Computed values

rhombohedral RbInO2 (R3m, #160) / hybrid DFT (HSE06) / electron effective mass m* 0.30 m_e
diopside-type CaMgGe2O6, p-type transport / HSE06 + SOC / Seebeck coefficient (1e+18 cm⁻³ doping, 600 K) 743 uV/K / Seebeck coefficient (1e+19 cm⁻³ doping, 600 K) 545 uV/K / Seebeck coefficient (1e+20 cm⁻³ doping, 600 K) 347 uV/K / Seebeck coefficient (1e+21 cm⁻³ doping, 600 K) 155 uV/K
wurtzite gallium nitride (P63mc, #186), Ca substituting for Ga neighboring a missing Ga atom / DFT (r2SCAN) (remark: Ca_Ga–v_Ga(-4) may not be converged; Ca_Ga–v_Ga can rearrange into a lower defect) / energy of the lowest-lying structure found with net charge -4 and pair distance 4.5 Å, referenced to the closest pair -0.14 eV
Zr3Pd2CuAl3 (P-62m) / DFT (r2SCAN) / modulus of elasticity in shear 47.9 GPa / E 129 GPa / Poisson's ratio 0.35 / density 6.72 g cm⁻³ / bulk modulus of elasticity 140 GPa / A^U 6.5